First-principles data

r2SCAN predicts that BiScTaO6 [P42nm] has a Fermi-level density of states of 0.19 per eV per atom.
r2SCAN predicts that Ca6Cu2N [P21/c] has a Fermi-level density of states of 0.47 per eV per atom.
r2SCAN gives MgPd7Te2 [I4/mmm] a Fermi-level density of states of 0.46 per eV per atom.
r2SCAN gives CaCu2Zn4 [I4/mmm] a Fermi-level density of states of 0.31 per eV per atom.
r2SCAN predicts that Nb3Fe4B7 [Cmcm] has a Fermi-level density of states of 0.31 per eV per atom.
r2SCAN gives YMgIn [P6_3/mmc] a Fermi-level density of states of 0.54 per eV per atom.
r²SCAN+rVV10 predicts that B2 cerium monotelluride has a Fermi-level density of states of 0.70 per eV per atom.
r2SCAN predicts that NpSi [Cmcm] has a Fermi-level density of states of 0.70 per eV per atom.